DFT results

At the r2SCAN level, IrLaO₆Sr₂ (#14) shows an absolute value of eQV_zz/h at the lanthanum nucleus of 13.3 MHz and a highest La NQR frequency of 2.78 MHz. At the r2SCAN level, K2Be2SnF8 (R-3m) shows an absolute value of eQV_zz/h at the beryllium nucleus of 0.135 MHz, a highest Be NQR frequency of 0.067 MHz, a Vzz at the Sn nucleus of -6.78 ×10²¹ V/m² and a Sn-site field-gradient asymmetry parameter of 0.00.